Simulation summary

| crystal | symmetry | case | theory | result |
|---|---|---|---|---|
| Ag2BeSiSe4 | I-4 | free carriers (electrons) | HSE06 with spin–orbit coupling | Seebeck coefficient (1e+18 cm⁻³ doping, 300 K) -272 μV/K; Seebeck coefficient (1e+19 cm⁻³ doping, 300 K) -106 μV/K; Seebeck coefficient (1e+20 cm⁻³ doping, 300 K) -28 μV/K |
| BaB4O7 | Pnma | free carriers (electrons) | r2SCAN with spin–orbit coupling | Seebeck coefficient (1e+18 cm⁻³ doping, 300 K) -622 μV/K; Seebeck coefficient (1e+19 cm⁻³ doping, 300 K) -424 μV/K; Seebeck coefficient (1e+20 cm⁻³ doping, 300 K) -234 μV/K; Seebeck coefficient (1e+21 cm⁻³ doping, 300 K) -72 μV/K |